First-principles data

crystal	symmetry	method	result
NbW$_{2}$TiO$_{8}$	Cmmm	DFT (PBE)	volume of the conventional unit cell (24 atoms) 273.5 Å³
In$_{3}$AlN$_{4}$	Cm	GFN1-xTB (tight binding)	unit cell volume 257.3 Å³; number of formula units Z 2; volume per atom 16.08 Å³
Mg$_{2}$Cd$_{2}$ZnS$_{5}$	Imm2	DFT (r2SCAN)	cell volume 461.0 Å³; number of formula units Z 2
CsRb$_{2}$Bi	Fm$\bar{3}$m	HSE12s	unit cell volume (16 atoms) 757.5 Å³
dinickel nitride	P4/mmm	DFT (r2SCAN)	conventional cell volume 27.99 Å³; number of formula units Z 1
NaAu$_{5}$	P6/mmm	DFT (r2SCAN)	cell volume (6 atoms) 122.9 Å³; volume per atom 20.48 Å³
Mg3VBr8	R-3m	r2SCAN+U+rVV10	volume of the conventional unit cell (hexagonal axes) 949.3 Å³; number of formula units Z 3
β-As2Te3	R-3m	r2SCAN+D3(BJ)	volume of the conventional unit cell (hexagonal axes) 419.9 Å³; number of atoms in the cell 15
BaSr2Sb2	P-3m1	DFT (r2SCAN)	unit-cell volume 214.8 Å³; number of formula units Z 1
C6H7NTe3	P21/m	r2SCAN+D3(BJ)	unit cell volume (Z = 2) 499.7 Å³
nevskite (bismuth monoselenide)	-	GFN1-xTB (tight binding)	cell volume (12 atoms) 320.4 Å³
NbCoRuSn	F$\bar{4}$3m	DFT (r2SCAN)	conventional cell volume (Z = 4) 248.5 Å³
LaAuGa$_{6}$	P4/mmm	hybrid DFT (HSE06)	unit cell volume 159.0 Å³; number of atoms in the cell 8
ScIrPtGa	Pmmm	DFT (r2SCAN)	cell volume V (Z = 1) 61.96 Å³; volume per atom 15.49 Å³
Zr2VN3	Amm2	SevenNet-0 (machine-learned potential)	unit-cell volume 136.9 Å³; number of formula units Z 2
vacancy-ordered double perovskite rubidium hexachlorostannate	-	DFT (PBE)	unit cell volume 1136 Å³; number of atoms in the cell 36